Calculated properties

Formula & Symmetry & Method & Result \\
\hline
monoclinic I2 O8 Pu1 & P2$_1$/c & r2SCAN+rVV10 & hole effective mass at 7 degrees from the crystallographic a direction 6.1 mₑ; b-axis hole mass m$_h$,b 6.1 mₑ; hole mass 7° off the ab-plane normal 36 mₑ \\
orthorhombic B1 Cs1 K2 Se3 & Pmmn & r2SCAN with spin–orbit coupling & valence-band spin splitting Δ$_v$ 0.00 meV; spin-splitting parameter α of the valence band 0.00 eV Å; spin splitting of the conduction band 0.00 meV; spin-splitting coefficient α$_{CB}$ 0.00 eV Å \\
tetragonal In1 Rh2 Ti1 & I4/mmm & r2SCAN & maximum ρλ over the transport axes 98.8 ×10⁻¹⁶ Ω m² \\
monazite-type BiPO$_4$ & - & r2SCAN & effective mass of holes at 6° to the c-axis 1.4 mₑ; b-axis hole mass m$_h$,b 3.7 mₑ; hole effective mass at 6° from the a* axis 4.9 mₑ \\